Simulation summary

- LiBa3Ru2O9 in Cmcm, (010) surface, ending in Ba over half a plane of Li2O2 and 4 O: r2SCAN shift of the outer Ba atoms toward the vacuum, relative to the slab midplane -0.23 angstrom
- Na2Mg2NiH6 in Pnma, (100) surface, ending in 2 H over Na: r2SCAN shift of the outer H atoms toward the vacuum, relative to the slab midplane -0.04 angstrom
- BaUO4 in Pbcm, (010) face, top layer half a plane of O, then Ba: r2SCAN shift of the outer O atoms toward the vacuum, relative to the slab midplane -0.37 angstrom
- Mg2Si in Fm-3m, (111) surface, ending in Mg over Si: r2SCAN shift of the outer Mg atoms toward the vacuum, relative to the slab midplane -0.20 angstrom
- Sr3SbP in Pnma, (001) surface, ending in 2 Sr over Sr: r2SCAN+rVV10 shift of the outer Sr atoms toward the vacuum, relative to the slab midplane -0.36 angstrom
- rocksalt CaS in Fm-3m, (100) face, top layer CaS, then CaS: r2SCAN shift of the outer Ca atoms toward the vacuum, relative to the slab midplane -0.07 angstrom, shift of the outer S atoms toward the vacuum, relative to the slab midplane 0.02 angstrom
- C10H18Cu2N4O10 in P-1, (010) face, top layer half a plane of H, then O, 2 H, half a plane of H and NO: r2SCAN+rVV10 shift of the outer H atoms toward the vacuum, relative to the slab midplane 0.25 angstrom
- BaSrZn2O2Se2 in P3m1, (11-20) face, top layer BaSrZn2O2Se2, then BaSrZn2O2Se2: r2SCAN shift of the outer Zn atoms toward the vacuum, relative to the slab midplane -0.60 angstrom, shift of the outer Sr atoms toward the vacuum, relative to the slab midplane -0.18 angstrom, shift of the outer Se atoms toward the vacuum, relative to the slab midplane 0.07 angstrom, shift of the outer Ba atoms toward the vacuum, relative to the slab midplane 0.27 angstrom
- Ruddlesden-Popper Ba2SnO4, (100) face, top layer Ba2SnO4, then Ba2SnO4: r2SCAN shift of the outer Ba atoms toward the vacuum, relative to the slab midplane -0.11 angstrom, shift of the outer Sn atoms toward the vacuum, relative to the slab midplane -0.10 angstrom
- CeRu2P2 in I4/mmm, (103) face, top layer Ru, then P: r2SCAN shift of the outer Ru atoms toward the vacuum, relative to the slab midplane -0.43 angstrom
- Sb2SeS2 in Pnma, (010) face, top layer Sb2SeS2, then Sb2SeS2: r2SCAN+rVV10 shift of the outer Se atoms toward the vacuum, relative to the slab midplane 0.11 angstrom
- BiZrO4 in P-1, (001) face, top layer O, then BiO: r2SCAN shift of the outer O atoms toward the vacuum, relative to the slab midplane -0.06 angstrom
- Eu3Al2P4 in C2/c, (110) surface, ending in Eu over P: r2SCAN shift of the outer Eu atoms toward the vacuum, relative to the slab midplane -0.15 angstrom
- V(CO3)2 in P2_1/c, (10-4) face, top layer O, then O and O: r2SCAN+U shift of the outer O atoms toward the vacuum, relative to the slab midplane -0.63 angstrom
- Zn2Sn2AsP3 in C2, (20-1) face, top layer half a plane of As, then Sn: r2SCAN shift of the outer As atoms toward the vacuum, relative to the slab midplane -0.11 angstrom
- AgCuTiTe3 in C2/m, (010) face, top layer AgCuTiTe3, then AgCuTiTe3: r2SCAN+rVV10 shift of the outer Ag atoms toward the vacuum, relative to the slab midplane -0.28 angstrom, shift of the outer Cu atoms toward the vacuum, relative to the slab midplane -0.39 angstrom, shift of the outer Ti atoms toward the vacuum, relative to the slab midplane -0.60 angstrom
- TlNdTe2 in R-3m, (0001) face, top layer half a plane of Tl, then Te: r2SCAN+rVV10 shift of the outer Tl atoms toward the vacuum, relative to the slab midplane -0.38 angstrom
- YAgSn2Se4 in P2/m, (100) face, top layer half a plane of AgSn, then 2 Se: r2SCAN+rVV10 shift of the outer Ag atoms toward the vacuum, relative to the slab midplane -1.07 angstrom, shift of the outer Sn atoms toward the vacuum, relative to the slab midplane -0.29 angstrom
- C20H12FeN8Pd in P-1, (-111) face, top layer H, then H (out of CH), half a plane of N, half a plane of C, C, half a plane of N, C (out of CH), CH2 and C: r2SCAN+rVV10 shift of the outer H atoms toward the vacuum, relative to the slab midplane -0.08 angstrom
- BaZrV2O8 in P-3m1, (0001) face, top layer half a plane of Ba, then O: r2SCAN shift of the outer Ba atoms toward the vacuum, relative to the slab midplane -0.29 angstrom
- Sr3AlSb3 in Cmce, (001) face, top layer Sr, then 2 Sr: r2SCAN+rVV10 shift of the outer Sr atoms toward the vacuum, relative to the slab midplane -0.01 angstrom
- Sr2In3Bi3 in Pmmm, (112) face, top layer In, then Sr2InBi3: r2SCAN+rVV10 shift of the outer In atoms toward the vacuum, relative to the slab midplane -0.18 angstrom
- rocksalt CdS, (111) face, top layer half a plane of S, then Cd: r2SCAN shift of the outer S atoms toward the vacuum, relative to the slab midplane -0.07 angstrom
- TlAgO2 in R-3m, (10-11) surface, ending in half a plane of Tl over O: r2SCAN shift of the outer Tl atoms toward the vacuum, relative to the slab midplane -0.75 angstrom